With DFT (r2SCAN), we obtain for CIPS (CIPS) (Cc) a volume of the conventional unit cell of 882.4 Å³ and a number of atoms in the cell of 40.

Calculations on Si3P4 (I-43d) with PET-OMAD-S (machine-learned potential) yield a unit-cell volume of 504.2 Å³ and a number of formula units Z of 4.

With DFT (r2SCAN), we obtain for Dy3Co2Ge4 (C2/m) a unit cell volume (18 atoms) of 335.3 Å³.

With DFT (PBE), we obtain for Si10C8SnGe (P1) a volume of the unit cell of 258.4 Å³, a number of atoms in the cell of 20 and a volume per atom of 12.92 Å³.

With DFT (r2SCAN), we obtain for Mg5Ga2As6 (Pbam) a conventional cell volume (Z = 2) of 532.2 Å³ and a volume per atom of 20.47 Å³.

With r2SCAN+rVV10, we obtain for HfGe4S6 (R3c) a unit cell volume (hexagonal axes, Z = 6) of 1458 Å³.

Calculations on TaMoN2 (P-6m2) with DFT (PBEsol) yield a volume of the conventional unit cell of 41.22 Å³ and a number of atoms in the cell of 4.

Calculations on Li2CaBeN2 (P-421m) with DFT (r2SCAN) yield a volume of the conventional unit cell (12 atoms) of 145.2 Å³.